DFT-PBEsol run on intermetallic Ag₈CuNi [Cmmm, no. 65], ε_biax = +3% in the (001) plane finished: softest optical mode frequency at q = 0 (negative if unstable) = 56.16 cm-1